Simulation summary

r2SCAN+rVV10 gives Tl4As (P4/nbm, #125) an electron occupation of the 6s subshell per thallium atom of 1.6, a centroid of the occupied Tl 6s PDOS (EF = 0) of -5.65 eV, an electron occupation of the 6p subshell per thallium atom of 1.4, a centroid of the occupied Tl 6p PDOS (EF = 0) of -3.68 eV, an electron occupation of the 4s subshell per arsenic atom of 1.7 and a centroid of the occupied As 4s PDOS (EF = 0) of -10.32 eV. r2SCAN gives Pt6AgSn (P4/mmm, #123) an electron occupation of the 5p subshell per tin atom of 2.5 and a centroid of the occupied Sn 5p PDOS (EF = 0) of -5.30 eV.